First-principles data

scheelite-type AgReO4; DFT-r2SCAN; m_e*: 1.26 m_e